Compound & Space group & Method & Remark & Calculated onset above band gap [eV] & Onset of direct absorption at 10 per μm [eV] & Direct absorption at 589 nm [per μm] & Efficiency of an ideal solar cell 0.5 μm thick by direct absorption [%] \\
\hline
BaCdOTe & No. 186 & r2SCAN+rVV10 shifted to the HSE06 gap & - & 0.03 & 3.30 & 0.00 & 10.0 \\
Ra2Pt3O8 & No. 12 & r2SCAN shifted to the HSE06 gap & - & 0.14 & 3.82 & 0.00 & 11.3 \\
CaAgCoF6 & No. 9 & r2SCAN+U shifted to the HSE06 gap & - & 0.01 & 2.23 & 0.00 & 16.9 \\
defect chalcopyrite ZnGa2Se4 & - & r2SCAN shifted to the HSE06 gap & - & 0.03 & 3.41 & 0.00 & 11.2 \\
Ca5Sb3F & No. 140 & r2SCAN+rVV10 shifted to the HSE06 gap & - & 0.10 & 1.83 & 17 & 28.2 \\
C32H36Cl2N4O4Ru & No. 2 & r2SCAN+rVV10 shifted to the HSE06 gap & - & 0.33 & 2.30 & 0.25 & 14.7 \\
Sr2InWO6 & No. 14 & r2SCAN+U shifted to the HSE06 gap & - & 0.30 & 4.49 & 2.8 & 13.2 \\
KBiHgS3 & No. 11 & r2SCAN+rVV10 shifted to the HSE06 gap & - & 0.05 & 2.89 & 0.00 & 11.8 \\
Tl2TbDyS4 & No. 10 & r2SCAN+rVV10 shifted to the HSE06 gap & 4f levels left out & 1.17 & 3.73 & 0.00 & 1.6 \\
KAg2AsSe3S & Cm & r2SCAN+rVV10 shifted to the HSE06 gap & - & 0.77 & 2.27 & 4.5 & 14.1 \\
Na3Th2NpN6 & C2/m & r2SCAN shifted to the HSE06 gap + SOC & - & 0.09 & 2.97 & 2.5 & 19.7 \\
Rb2PtI2Br4 & No. 139 & r2SCAN+rVV10 shifted to the HSE06 gap & - & 0.74 & 2.47 & 0.54 & 12.0 \\